{"compound": "CaPdPt3B", "space_group": "P6/mmm", "method": "r²SCAN", "highest NQR transition frequency for B [MHz]": 0.255}
{"compound": "Co6OF11", "space_group": "Cm", "method": "r2SCAN+U shifted to the HSE06 gap", "direct absorption onset at α = 1 μm⁻¹ [eV]": 2.85, "calculated absorption onset relative to the band gap [eV]": 0.13, "linear absorption coefficient (direct transitions, 589 nm) [per μm]": 0.00, "photovoltaic efficiency limit of a 0.5 μm film from direct optical transitions [%]": 5.6}
{"compound": "Ag2HgGeTe2S2", "space_group": "C2", "system": "substitutional Ni on the Ge site", "method": "r2SCAN+rVV10 with HSE06 band edges", "remark": "further charges may be stable", "number of singly occupied orbitals in the 0 charge state": 2, "number of singly occupied orbitals in the -2 charge state": 2}
{"compound": "ScTiCu4GaAl", "space_group": "P4/mmm", "method": "r²SCAN", "Sc 3d partial density of states at the Fermi level per eV per Sc atom": 0.39, "Ti 3d partial density of states at the Fermi level per eV per Ti atom": 0.68, "Cu 3d partial density of states at the Fermi level per eV per Cu atom": 0.063, "Ga 4s partial density of states at the Fermi level per eV per Ga atom": 0.012, "Ga 4p partial density of states at the Fermi level per eV per Ga atom": 0.18, "Al 3p partial density of states at the Fermi level per eV per Al atom": 0.16}
{"compound": "Pd6ScO8", "space_group": "Fm-3m", "method": "r²SCAN", "reflectance at a wavelength of 450 nm [%]": 29, "reflectance at a wavelength of 550 nm [%]": 34, "reflectance at a wavelength of 633 nm [%]": 33, "reflectance at a wavelength of 650 nm [%]": 32}
{"compound": "TiMoS3", "space_group": "P21/m", "method": "r²SCAN", "C44 [GPa]": 73.2, "C55 [GPa]": 59.4, "C66 [GPa]": 61.8, "C15 [GPa]": 1.0, "C25 [GPa]": 9.5, "C35 [GPa]": 27.9}
{"compound": "Bi3InTe6", "space_group": "R3m", "method": "r2SCAN+rVV10", "specific isochoric heat capacity c_v at T = 298 K [kJ/(kg K)]": 0.163}
{"compound": "Ir2Al8Si", "space_group": "C2/m", "method": "r²SCAN", "ε_1 at 633 nm": 15, "imaginary part of the dielectric function at 633 nm": 23}
{"compound": "HZO (HfZrO4)", "space_group": "I-4m2", "system": "at p = 5 GPa", "method": "MS-B86bl", "calculated minimum direct band gap [eV]": 4.654}
{"compound": "GeOSe", "space_group": "I212121", "method": "r²SCAN", "electron effective mass along a [m_0]": 0.32, "effective electron mass in the b direction [m_0]": 0.40, "conduction-band effective mass along c [m_0]": 0.44}
{"compound": "vanadium oxyphosphate (VO(PO4))", "space_group": "P21/c", "method": "r²SCAN", "electron band mass [m_0]": 2.60}
{"compound": "8H-silicon carbide", "space_group": "P63mc", "method": "r²SCAN", "a-axis CTE at 300 K [ppm/K]": 2.4, "coefficient of linear thermal expansion (CLTE) parallel to b at 300 K [ppm/K]": 2.4, "α_c(300 K) [ppm/K]": 2.5, "experiment": "SiC (4H, P63mc): linear thermal expansion coefficient = 4.2 10⁻⁶/K (in the basal plane); SiC (α, P63mc): linear thermal expansion coefficient = 4.7 10⁻⁶/K (along c)"}
{"compound": "Mg2SSe", "space_group": "P-4m2", "system": "uniaxially strained by +1.2% along [001]", "method": "vdW-DF2", "volume per atom [Å^3/atom]": 26.3}
{"compound": "Pb2SnS2Se", "space_group": "P1", "system": "Cl substituting for Se (next to 3 Pb and 3 Sn), 1 in 6", "method": "HSE06", "remark": "doubtful: it includes the strain energy of another functional's geometry", "ΔE_sub [eV]": 0.05}
{"compound": "Ba4SnSbO", "space_group": "Cmcm", "method": "r2SCAN+rVV10", "incompressibility [GPa]": 33}
{"compound": "InAl2As3", "space_group": "Cc", "system": "In vacancy, in the growth that favours it most", "method": "r2SCAN+rVV10 with HSE06 band edges", "remark": "further charges may be stable", "formation energy at the VBM for charge state +1 [eV]": 2.29, "formation energy at the VBM for charge state 0 [eV]": 3.51, "formation energy at the VBM for charge state -1 [eV]": 4.05, "formation energy at the VBM for charge state -2 [eV]": 4.77, "formation energy at the VBM for charge state -3 [eV]": 6.04}
{"compound": "CdGaPS", "space_group": "R3m", "system": "Mg on Ga's site", "method": "HSE06", "(-/0) thermodynamic transition level above the valence band edge [eV]": 0.06, "(-/0) thermodynamic transition level below the conduction band edge [eV]": 2.07}
{"compound": "In5N2P2As", "space_group": "R3m", "method": "r²SCAN", "wavenumber of the lowest-lying optical phonon at the Brillouin zone centre (negative if imaginary) [cm⁻¹]": 33.94}
{"compound": "Ge7C", "space_group": "Amm2", "system": "+1.6% biaxial strain in the (001) plane", "method": "r²SCAN", "wavenumber of the lowest-lying optical phonon at the Brillouin zone centre (negative if imaginary) [cm⁻¹]": 63.23}
{"compound": "Rb4KNp3O12", "space_group": "Im-3m", "method": "r2SCAN shifted to the HSE06 gap", "n_∞": 1.95, "electronic part of the relative permittivity (ε_el)": 3.81, "refractive index at 589 nm": 2.01, "constringence": 22, "direct absorption onset at α = 1 μm⁻¹ [eV]": 3.98, "calculated absorption onset relative to the band gap [eV]": 1.12}
{"compound": "AgCuScF6", "space_group": "C2/c", "method": "r2SCAN shifted to the HSE06 gap", "n(589 nm) at 44° from c": 1.51, "refractive index n_b at 589 nm": 1.60, "index of refraction at 589 nm along a principal axis tilted 46° from a": 1.62}
{"compound": "NdPdAs", "space_group": "P63/mmc", "method": "r2SCAN + spin-orbit coupling", "remark": "The undoped crystal's own electrons and holes change the coefficient by 10 μV/K or more up to 10²⁰ per cm³ at 300 K, up to 10²¹ at 600 K and up to 10²¹ at 900 K, and the second set's often at heavier doping and lower temperature too. Those values, of which some even have their sign reversed, hang on the overlap, and on giving electrons and holes the same relaxation time. r2SCAN can close a real gap. In the DFT code and without spin-orbit coupling, HSE06 gives these bands no gap", "intrinsic thermopower at 300 K [μV K⁻¹]": -8, "intrinsic thermopower at 600 K [μV K⁻¹]": -13, "intrinsic thermopower at 900 K [μV K⁻¹]": -15}
{"compound": "LaMg6In2", "space_group": "P4/mmm", "method": "r²SCAN", "volume per atom [Å^3/atom]": 24.8}
{"compound": "Ge(SO3)2", "space_group": "P21/c", "system": "electron transport", "method": "HSE06 + spin-orbit coupling", "Seebeck coefficient S at T = 900 K and doping concentration 1e+18 cm⁻³ [μV K⁻¹]": -575, "Seebeck coefficient S at T = 900 K and doping concentration 1e+19 cm⁻³ [μV K⁻¹]": -378, "Seebeck coefficient S at T = 900 K and doping concentration 1e+20 cm⁻³ [μV K⁻¹]": -190}
{"compound": "GeSi4C2", "space_group": "R3m", "system": "+1.5% biaxial strain parallel to (0001)", "method": "PET-OMAD-S (machine-learned potential)", "volume per atom [Å^3/atom]": 14.6}
{"compound": "CaMgSn", "space_group": "Pnma", "method": "HSE06 + spin-orbit coupling", "intrinsic σ/τ along c at 300 K [×10¹⁸ per Ω m s]": 7.1, "intrinsic σ/τ along c at 600 K [×10¹⁸ per Ω m s]": 10, "intrinsic σ/τ along c at 900 K [×10¹⁸ per Ω m s]": 14}
{"compound": "germanium antimonide (GeSb)", "space_group": "C2/m", "method": "r2SCAN+rVV10", "C44 [GPa]": 18.5, "C55 [GPa]": 16.6, "C66 [GPa]": 42.6, "C15 [GPa]": 14.1, "C25 [GPa]": 7.5, "C35 [GPa]": 10.7}
{"compound": "AgCu2PS4", "space_group": "Pmn21", "system": "Cu 2p core level, reference: copper, in space group 225", "method": "r²SCAN", "binding energy E_B (E_VBM = 0) [eV]": 932.46, "XPS chemical shift [eV]": -0.24, "core-level shift in the initial-state approximation [eV]": -1.21, "final-state screening contribution to the chemical shift [eV]": 0.97}
{"compound": "α-quartz SiO2", "space_group": "P3221", "system": "B on Si's site next to Mg on Si's site", "method": "r²SCAN", "remark": "the host may rearrange around B_Si–Mg_Si(+2); the host may rearrange around Mg_Si(+1); a lower state of Mg_Si(+1) may be missing", "complex binding energy for (B_Si-Mg_Si)^2+ from B_Si^+ + Mg_Si^+ (positive means attraction) [eV]": 1.28}
{"compound": "ScMnCoSi2", "space_group": "I-4m2", "method": "r²SCAN", "incompressibility [GPa]": 141}
{"compound": "Ca3Ga2Te2O12", "space_group": "I41/acd", "system": "(100) surface", "method": "r²SCAN", "surface energy [J m-2]": 0.95}
{"compound": "Sc2CS", "space_group": "R-3m", "method": "r²SCAN", "Pugh's ratio B/G": 1.35, "longitudinal wave velocity [km/s]": 8.50, "transverse acoustic velocity [km/s]": 5.19, "v_m [km/s]": 5.73, "Debye temperature [K]": 688, "lower limit of lattice thermal conductivity [W/mK]": 1.7}